Computed values

optB88-vdW run on Mg2Sc2Pd (I4/mmm) finished: volume of the unit cell = 210.9 Å³, number of formula units Z = 2, volume per atom = 21.09 Å³
HSE06+D3 run on antifluorite Rb2S (Fm-3m) finished: volume of the unit cell (Z = 4) = 437.4 Å³
DFT (r2SCAN) run on TiAu4 (I4/m, no. 87) finished: unit cell volume = 169.5 Å³, number of formula units Z = 2
r²SCAN+rVV10 run on K2SmYS4 (P2/m, no. 10) finished: cell volume V = 208.6 Å³, number of atoms in the cell = 8
DFT (LDA) run on germanium-IV finished: unit cell volume (16 atoms) = 330.8 Å³, volume per atom = 20.67 Å³
DFT (r2SCAN) run on Hf2MnGa3 (P6_3/mmc, no. 194) finished: unit cell volume = 197.8 Å³, number of atoms in the cell = 12, volume per atom = 16.48 Å³
DFT (PBEsol) run on Ga3BP3Sb (Amm2) finished: cell volume = 312.4 Å³, number of atoms in the cell = 16
DFT (r2SCAN) run on PdSnTe (F-43m, no. 216) finished: volume of the unit cell = 295.9 Å³, number of atoms in the cell = 12, volume per atom = 24.66 Å³
DFT (r2SCAN) run on 1T-palladium diselenide finished: volume of the conventional unit cell = 61.55 Å³, number of atoms in the cell = 3
DFT (PBE) run on CSiGe2 (R3m, no. 160) finished: conventional cell volume (hexagonal axes) = 204.2 Å³, number of atoms in the cell = 12
rSCAN run on hcp Ru (P63/mmc) finished: conventional cell volume (2 atoms) = 26.97 Å³, volume per atom = 13.48 Å³
r²SCAN0 run on In3GaSbPAs2 (Cm, no. 8) finished: unit cell volume = 435.7 Å³, number of formula units Z = 2
DFT (LDA) run on ZnCd2STe2 (P3m1, no. 156) finished: conventional cell volume = 170.1 Å³, number of formula units Z = 1
DFT (r2SCAN) run on Y6CoIn2 (Imm2) finished: unit cell volume (36 atoms) = 994.0 Å³, volume per atom = 27.61 Å³
r²SCAN+U run on Y2AlCrO6 (P2_1/c, no. 14) finished: unit cell volume (Z = 2) = 211.8 Å³
r²SCAN+rVV10 run on Ga(HF2)F2 (Cc, no. 9) finished: unit cell volume = 237.4 Å³, number of atoms in the cell = 24, volume per atom = 9.890 Å³
DFT (r2SCAN) run on VRh4 (I4/m, no. 87) finished: unit cell volume (Z = 2) = 135.4 Å³
MACE-MPA-0 (machine-learned potential) run on Ca3TaTi2O9 (P-3m1, no. 164) finished: volume of the unit cell (Z = 1) = 183.6 Å³, volume per atom = 12.24 Å³
DFT (r2SCAN) run on La3Ni3Sn (Cmcm, no. 63) finished: unit cell volume = 630.6 Å³, number of atoms in the cell = 28
DFT (r2SCAN) run on Zr4NbC4 (I4/m) finished: cell volume V (18 atoms) = 253.8 Å³
PET-OMat-S (machine-learned potential) run on SrPbCrNbO6 (F-43m, no. 216) finished: cell volume V (Z = 4) = 517.5 Å³
PET-MAD-S 1.6 (machine-learned potential) run on Si7C (P-43m, no. 215) finished: conventional cell volume (Z = 1) = 137.9 Å³, volume per atom = 17.23 Å³
RPBE run on uranium trisilicide (Pm-3m, no. 221) finished: volume of the unit cell (4 atoms) = 66.12 Å³, volume per atom = 16.53 Å³
PET-OMat-S (machine-learned potential) run on AgLiSn2Br6 (R3) finished: unit cell volume (hexagonal axes) = 963.0 Å³, number of formula units Z = 3